uranium tetraboride (P4/mbm)
functional: GGA-PBE
cell volume V: 194.8 Å³
number of atoms in the cell: 20

HfZnAl2 (P4/mmm)
functional: GGA-PBEsol
unit cell volume (Z = 1): 64.64 Å³

Ba3Sr4Sn4 (Immm)
functional: r²SCAN
volume of the unit cell (22 atoms): 898.7 Å³
volume per atom: 40.85 Å³

Hf3Nb3Al2C4 (P3m1)
functional: SevenNet-l3i5 (machine-learned potential)
cell volume V: 173.8 Å³
number of atoms in the cell: 12

zinc-blende SiGe (F-43m)
functional: optB88-vdW
unit cell volume: 176.8 Å³
number of formula units Z: 4

TiMoCN (R3m)
functional: GGA-PBE
volume of the unit cell (hexagonal axes, 12 atoms): 121.1 Å³
volume per atom: 10.09 Å³

C3H9ISn (P21/m)
functional: LDA
volume of the unit cell: 330.5 Å³
number of atoms in the cell: 28

copper(I) selenocyanate (P63mc)
functional: r²SCAN+D4
volume of the unit cell (8 atoms): 153.8 Å³